Calculated properties

* TiNbMn<sub>2</sub> in P4/mmm: DFT (r2SCAN) magnetic moment 0.15 μB/atom